Na$_2$Zn$_2$O$_3$ (P4$_3$2$_1$2, No. 96) | HSE06 hybrid DFT | magnetic moment: 0.00 μB per formula unit
ThWSi2 (Pnma) | r2SCAN+rVV10 | magnetic moment: 0.00 μB per formula unit
LiNiVF$_6$ (P4$_2$nm, No. 102) | r2SCAN+U | magnetic moment: 0.00 μB per formula unit
MnTcF$_6$ (R$\bar{3}$, No. 148) | r2SCAN meta-GGA | magnetic moment: 2.0 μB per formula unit
1T-CrTe2 (P-3m1) | rVV10 | magnetic moment: 2.46 μB per formula unit
PtFe (Pm-3m) | GGA-PBEsol (remark: not the ground state) | magnetic moment: 3.40 μB per formula unit
Fe$_2$P$_2$N$_3$Br$_3$ (P1, No. 1) | DFT-LDA | magnetic moment: 0.00 μB per formula unit
InAlN$_2$ (I$\bar{4}$2d, No. 122) | r2SCAN+rVV10 | magnetic moment: 0.00 μB per formula unit
Ba$_3$MnPuS$_6$ (R$\bar{3}$c, No. 167) | r2SCAN+rVV10 | magnetic moment: 9.00 μB per formula unit
Nb$_2$TiVO$_8$ (Pmmm, No. 47) | GGA-PBE (remark: another spin order may be lower) | magnetic moment: 2.46 μB per formula unit
β-FeB (Pnma) | GGA-PBE | magnetic moment: 1.17 μB per formula unit
Na$_3$NbS$_4$ (P$\bar{4}$3m, No. 215) | r2SCAN meta-GGA | magnetic moment: 0.00 μB per formula unit